Formula & Space group & Method & Result \\
\hline
C₆H₄BCl₃N₂Se & C2/m & rVV10 & cell volume 954.8 Å³; number of atoms in the cell 68 \\
ZrBeZn & P6₃/mmc & r2SCAN meta-GGA & unit cell volume (Z = 2) 91.98 Å³ \\
Ba2Cu3S5 & Cmmm & PET-MAD-S 1.6 (machine-learned potential) & cell volume (Z = 2) 477.7 Å³ \\
Heusler Pd₂HfGa & - & BLYP & unit cell volume (Z = 4) 279.4 Å³ \\